Calculated properties

TlKTe (space group P6<sub>3</sub>/mmc) | DFT-r2SCAN | conventional cell volume (Z = 2) 214.3 Å³
AuRb<sub>2</sub>Br (space group Cmcm) | CAM-B3LYP | conventional cell volume (16 atoms) 663.4 Å³